Simulation summary

With PBEsol, we obtain for V7Mn (space group Im-3m) a cell volume V (16 atoms) of 200.2 Å³.

Calculations on ZrRhNiCu (space group Pmmm) with PBEsol yield a volume of the unit cell (4 atoms) of 55.06 Å³.

With HSE06, we obtain for W5Si3-type Cr5Si3 a volume of the conventional unit cell (Z = 4) of 433.9 Å³.

With PBEsol, we obtain for La4Se3S5 (space group P1) a unit cell volume of 278.3 Å³, a number of formula units Z of 1 and a volume per atom of 23.19 Å³.

Calculations on Ga2TeSe (space group R3m) with MACE-MPA-0+D3(BJ) (machine-learned potential) yield a cell volume (hexagonal axes) of 323.5 Å³, a number of formula units Z of 3 and a volume per atom of 26.96 Å³.

With MS-PBEl, we obtain for ScMnS2 (space group P4/mmm) a volume of the unit cell of 70.99 Å³ and a number of atoms in the cell of 4.

Calculations on zincblende tantalum nitride with MACE-MPA-0 (machine-learned potential) yield a volume of the conventional unit cell of 100.9 Å³ and a number of formula units Z of 4.

With LDA, we obtain for antifluorite Na2Se (space group Fm-3m) a volume of the unit cell of 293.1 Å³ and a number of formula units Z of 4.